Simulation summary

r2SCAN+rVV10 with HSE06 band edges predicts that a C dopant on an As site (CAs) in BaGe₂As₂ in P4₂mc (in the growth that favours it most) has a formation energy in the 0 charge state with the Fermi level at the valence band maximum of 3.02 eV and a formation energy in the -1 charge state with the Fermi level at the valence band maximum of 3.03 eV.
r2SCAN with HSE06 band edges gives a C dopant on an O site (CO) in lithium orthoantimonate (Li₃SbO₄) in P2/c (site 4g at 0.28 0.4 0.51, in the growth that favours it most) (remark: further charges may be stable) a formation energy in the -2 charge state with the Fermi level at the valence band maximum of 12.86 eV.
r2SCAN with HSE06 band edges predicts that a N dopant on a Se site (NSe) in Ga₂SiSe in I-42d (in the growth that favours it most) has a formation energy in the 0 charge state with the Fermi level at the valence band maximum of 3.32 eV and a formation energy in the -1 charge state with the Fermi level at the valence band maximum of 3.35 eV.
r2SCAN+rVV10 with HSE06 band edges gives a Li dopant on a Cd site (LiCd) in Cu₂CdGeTe₂Se₂ in C2 (in the growth that favours it most) a formation energy in the 0 charge state with the Fermi level at the valence band maximum of 0.62 eV and a formation energy in the -1 charge state with the Fermi level at the valence band maximum of 0.65 eV.
r2SCAN+rVV10 with HSE06 band edges gives an O dopant on a Sb site (OSb) in ordered In₀.₅Al₀.₅Sb in I-42d (in the growth that favours it most) (remark: further charges may be stable) a formation energy in the +1 charge state with the Fermi level at the valence band maximum of 2.63 eV, a formation energy in the 0 charge state with the Fermi level at the valence band maximum of 3.24 eV and a formation energy in the -1 charge state with the Fermi level at the valence band maximum of 3.41 eV.
r2SCAN+rVV10 with HSE06 band edges predicts that O on Sb's site in Sr2MgSb2 in Cmc21 (site 4a at 0 0.17 0.74, in the growth that favours it most) has a formation energy in the +1 charge state with the Fermi level at the valence band maximum of 1.45 eV, a formation energy in the 0 charge state with the Fermi level at the valence band maximum of 2.43 eV, a formation energy in the -1 charge state with the Fermi level at the valence band maximum of 3.72 eV, a formation energy in the -2 charge state with the Fermi level at the valence band maximum of 5.18 eV and a formation energy in the -3 charge state with the Fermi level at the valence band maximum of 7.10 eV.
r2SCAN+rVV10 with HSE06 band edges gives the La self-interstitial (Laᵢ) in LaMg₃Bi₃ in R-3 (in the growth that favours it most) a formation energy in the +3 charge state with the Fermi level at the valence band maximum of -1.42 eV, a formation energy in the +2 charge state with the Fermi level at the valence band maximum of -0.74 eV, a formation energy in the +1 charge state with the Fermi level at the valence band maximum of 0.07 eV and a formation energy in the 0 charge state with the Fermi level at the valence band maximum of 1.00 eV.
r2SCAN with HSE06 band edges predicts that an O vacancy (VO) in Sr₂ZnO₃ in Pnma (site 4c at 0.17 0.25 0.77, in the growth that favours it most) (remark: further charges may be stable) has a formation energy in the +2 charge state with the Fermi level at the valence band maximum of -3.28 eV, a formation energy in the +1 charge state with the Fermi level at the valence band maximum of -0.73 eV and a formation energy in the 0 charge state with the Fermi level at the valence band maximum of 2.28 eV.
r2SCAN with HSE06 band edges predicts that an Al dopant on a Zn site (AlZn) in AgZn₂GaO₄ in I-42m (in equilibrium with the phases into which the crystal would decompose) (remark: further charges may be stable) has a formation energy in the 0 charge state with the Fermi level at the valence band maximum of 1.24 eV.